DFT results

LaNiO$_{2}$ (space group No. 123), under an applied pressure of 5 GPa
functional: PBEsol+DMFT
electronic heat capacity coefficient γ: 27.608 mJ/(mol K²)

VTe$_{2}$ (space group No. 186), +0.75% isotropic strain within the (0001) plane
functional: PBEsol+DMFT
electronic heat capacity coefficient γ: 16.140 mJ/(mol K²)

HfCrP(001) slab (space group No. 62), 3.7-Å-thick slab
functional: PBEsol+DMFT
electronic heat capacity coefficient γ: 10.848 mJ/(mol K²)

CoPtNi3 (space group I4mm)
functional: PBEsol+DMFT
electronic heat capacity coefficient γ: 82.80 mJ/(mol K²)